Simulation summary

ordered Co3P0.5As1.5 (Cmc21, #36) by DFT (PBE) -> unit-cell volume (40 atoms) 492.4 Å³
PbCdSn2Se4 (Imma) by PET-MAD-S 1.6 (machine-learned potential) -> unit-cell volume 858.8 Å³, number of atoms in the cell 32
YMg7Ni16O32 (I-42m, #121) by r²SCAN+U -> unit-cell volume (Z = 2) 1140 Å³
SrHg (Pm-3m, #221) by DFT (PBE) -> unit-cell volume 64.66 Å³, number of atoms in the cell 2
Zr4TiMn7V4 (I4mm, #107) by MACE-MPA-0 (machine-learned potential) -> unit-cell volume (32 atoms) 460.3 Å³, volume per atom 14.38 Å³
Ba2Sr5B4S13 (C2/c, #15) by hybrid DFT (HSE06) -> unit-cell volume 2301 Å³, number of atoms in the cell 96, volume per atom 23.97 Å³
ErSi (Cmcm, #63) by DFT (PBEsol) -> unit-cell volume 162.6 Å³, number of formula units Z 4
K2PdAs2 (Cmcm) by r²SCAN+rVV10 -> unit-cell volume 548.0 Å³, number of formula units Z 4
NiGaPb2O6 (R3, #146) by DFT (PBEsol) -> unit-cell volume (hexagonal axes, 30 atoms) 354.7 Å³
RbScRu2O6 (I-42m, #121) by DFT (PBEsol) -> unit-cell volume 228.8 Å³, number of atoms in the cell 20
CoNi3Pt2 (P3m1, #156) by EAM (force field) -> unit-cell volume 74.53 Å³, number of atoms in the cell 6
BaSrAg2Zn2 (P-3m1, #164) by DFT (r2SCAN) -> unit-cell volume (6 atoms) 164.8 Å³, volume per atom 27.46 Å³
YZn3Cu2 (Cmmm, #65) by hybrid DFT (HSE06) -> unit-cell volume (12 atoms) 196.3 Å³
Mg3HgSe2Te2 (Pmmm, #47) by DFT (PBEsol) -> unit-cell volume 191.0 Å³, number of formula units Z 1
LaZnGa2 (R-3m, #166) by hybrid DFT (HSE06) -> unit-cell volume (hexagonal axes, 12 atoms) 263.5 Å³, volume per atom 21.96 Å³
GaSe (Pnnm) by r²SCAN50 -> unit-cell volume (Z = 4) 205.4 Å³
GeSi2N4 (R3m, #160) by DFT (LDA) -> unit-cell volume (hexagonal axes, 42 atoms) 364.8 Å³
TaSiGeC (R3m, #160) by PET-OMAD-S (machine-learned potential) -> unit-cell volume (hexagonal axes) 198.6 Å³, number of atoms in the cell 12, volume per atom 16.55 Å³
Cd2Ti3O8 (C2/m, #12) by DFT (r2SCAN) -> unit-cell volume (Z = 2) 312.5 Å³
ScInAlGaO6 (R3) by PET-OMat-S+D3(BJ) (machine-learned potential) -> unit-cell volume (hexagonal axes) 322.1 Å³, number of formula units Z 3, volume per atom 10.74 Å³
CrFe5Ni (R3m, #160) by DFT (r2SCAN) (remark: doubtful) -> unit-cell volume (hexagonal axes) 249.0 Å³, number of formula units Z 3
AgAl3P2Te2 (P-4m2, #115) by PET-MAD-S 1.6 (machine-learned potential) -> unit-cell volume (Z = 1) 201.7 Å³, volume per atom 25.21 Å³
Ni3V2O8 (P-1, #2) by DFT (r2SCAN) -> unit-cell volume 147.2 Å³, number of formula units Z 1
Co2GaGe (Fm-3m, #225) by DFT (PBEsol) -> unit-cell volume 186.6 Å³, number of atoms in the cell 16